Formula  Symmetry  experimental value  Theory  Remark  Result
Cu2HgGeTe2S2  #5  -  r2SCAN  without scattering by electrons  lattice thermal conductivity along a at 300 K by the Boltzmann equation in r2SCAN 1.51 W/(m K); lattice thermal conductivity along b at 300 K by the Boltzmann equation in r2SCAN 1.50 W/(m K); lattice thermal conductivity along c at 300 K by the Boltzmann equation in r2SCAN 1.71 W/(m K); mean lattice thermal conductivity with one isotope of each element at 300 K by the Boltzmann equation in r2SCAN 1.53 W/(m K); lattice thermal conductivity in its best direction at 300 K by the Boltzmann equation in r2SCAN 1.75 W/(m K)
ZnInGaTe4  #82  -  r2SCAN  -  lattice thermal conductivity along a at 300 K by the Boltzmann equation in r2SCAN 4.67 W/(m K); lattice thermal conductivity along b at 300 K by the Boltzmann equation in r2SCAN 4.67 W/(m K); lattice thermal conductivity along c at 300 K by the Boltzmann equation in r2SCAN 4.01 W/(m K); free path beyond which half of the heat is carried at 300 K by the Boltzmann equation in r2SCAN 83.6 nm; mean lattice thermal conductivity with one isotope of each element at 300 K by the Boltzmann equation in r2SCAN 4.53 W/(m K); share of the heat-carrying phonons' scattering that is by four-phonon collisions at 300 K by the Boltzmann equation in r2SCAN 9.0 %
lanthanum beryllate (La2Be2O5)  #15  thermal conductivity 5 W/(m K) (laser rod material)  r2SCAN  -  lattice thermal conductivity along a at 300 K by the Boltzmann equation in r2SCAN 2.87 W/(m K); lattice thermal conductivity along b at 300 K by the Boltzmann equation in r2SCAN 2.47 W/(m K); lattice thermal conductivity along c at 300 K by the Boltzmann equation in r2SCAN 2.79 W/(m K); free path beyond which half of the heat is carried at 300 K by the Boltzmann equation in r2SCAN 2.7 nm; mean lattice thermal conductivity with one isotope of each element at 300 K by the Boltzmann equation in r2SCAN 2.71 W/(m K); share of the heat-carrying phonons' scattering that is by four-phonon collisions at 300 K by the Boltzmann equation in r2SCAN 22.2 %
MgZrN2  I41/amd  -  r2SCAN  -  lattice thermal conductivity along a at 300 K by the Boltzmann equation in r2SCAN 13.02 W/(m K); lattice thermal conductivity along b at 300 K by the Boltzmann equation in r2SCAN 13.02 W/(m K); lattice thermal conductivity along c at 300 K by the Boltzmann equation in r2SCAN 10.46 W/(m K); free path beyond which half of the heat is carried at 300 K by the Boltzmann equation in r2SCAN 106.2 nm; mean lattice thermal conductivity with one isotope of each element at 300 K by the Boltzmann equation in r2SCAN 12.42 W/(m K); share of the heat-carrying phonons' scattering that is by four-phonon collisions at 300 K by the Boltzmann equation in r2SCAN 10.2 %